DFT results

tetragonal BaFeO2H (space group P4/mmm, No. 123), 120° spin-spiral state
functional: DFT (LDA)
remark: doubtful
total energy with respect to the ferromagnetically initialised state: -73.36 meV per Fe atom